r2SCAN predicts that ThRuSi3 (I4mm) (remark: metallic, and in good metals electrons carry most of the heat) has a κ_e (Wiedemann–Franz, 300 K) of 26 W/(m·K), a Pugh's ratio B/G of 1.93, a longitudinal sound velocity of 5.43 km s⁻¹, a transverse sound velocity of 3.01 km s⁻¹, an average sound velocity of 3.35 km s⁻¹, a T_D of 383 K and a κ_min of 0.94 W/(m·K).